Calculated properties

Formula & Symmetry & Case & Functional & Remark & Result & observed \\
\hline
graphite (carbon) & No. 194 & 2D slab, 1-layer & rVV10 & - & cleaving energy 0.42 J m-2 & - \\
Sc2Os6C & Fm-3m & - & DFT-LDA & - & volumetric mass density 16.70 g/cc; D(E$_{F}$) 1.15 per eV per atom & - \\
PbTiCl6 & R3 & sheet, 2 layers & rev-vdW-DF2 & - & cleaving energy 0.19 J m-2 & - \\
potassium hexabromostannate (K$_{2}$SnBr$_{6}$) & No. 14 & - & r²SCAN+rVV10 & - & calculated E$_{gap}$ 2.14 eV & - \\
ZrCd & Pmma & - & r²SCAN & - & volumetric mass density 7.85 g/cc; cohesive energy of the solid 3.50 eV/atom; D(E$_{F}$) 0.719 per eV per atom & - \\
Y$_{2}$AsI$_{2}$ & No. 164 & - & PBEsol with the coupling to phonons & - & Sommerfeld coefficient 3.97 mJ/(mol K²) & - \\
spinel-type potassium zinc cyanide & - & - & r²SCAN & - & enthalpy of formation -0.20 eV/atom & formation enthalpy -100 kJ/mol, or -0.09422 eV/atom (298 K) \\
ordered Zr$_{0.5}$Ti$_{0.5}$NCl & No. 10 & 2D slab, 2-layer slab & HSEsol & doubtful: the step to a band edge, which was taken from another method's bands, may not hold here & calculated lowest direct band-gap energy E$_{dir}$ 2.575 eV & - \\